We ran PBE on Sn₅Ge₃Si₂ (Cm) and found that its volume of the conventional unit cell is 579.8 Å³ and its number of atoms in the cell is 20.
When Ga₃Ni₂Pr (Cmcm) is calculated with r2SCAN, the cell volume is 394.1 Å³, the number of formula units Z is 4 and the volume per atom is 16.42 Å³.
When TiZr₅Si₄ (P4/m) is calculated with r2SCAN, the unit cell volume is 182.1 Å³, the number of atoms in the cell is 10 and the volume per atom is 18.21 Å³.
We ran PBEsol on InAu₂Ca (Fm3̄m) and found that its unit cell volume is 330.2 Å³ and its number of formula units Z is 4.
We ran BLYP on Ga₂PSb (P3m1) and found that its volume of the unit cell is 109.4 Å³ and its number of formula units Z is 1.
When fcc nickel is calculated with PBE, the unit-cell volume (4 atoms) is 43.56 Å³ and the volume per atom is 10.89 Å³.
When L10 PtNi is calculated with EAM (force field), the unit cell volume is 25.22 Å³ and the number of atoms in the cell is 2.
We ran CHGNet 0.3.0+D3(BJ) (machine-learned potential) on MgSrSi (Pnma) and found that its volume of the unit cell (Z = 4) is 289.5 Å³.
We ran r2SCAN on La3Mg2Sn4 (C2/m) and found that its cell volume (18 atoms) is 520.2 Å³.
When AlSc₂In₂N₅ (R3m) is calculated with PBEsol, the cell volume (hexagonal axes) is 334.3 Å³ and the number of formula units Z is 3.
We ran r2SCAN on calcium scandium germanate garnet and found that its cell volume (160 atoms) is 1958 Å³ and its volume per atom is 12.24 Å³.
When Li₉Si₄ (P6₃/mmc) is calculated with PBE, the unit cell volume is 391.8 Å³, the number of atoms in the cell is 26 and the volume per atom is 15.07 Å³.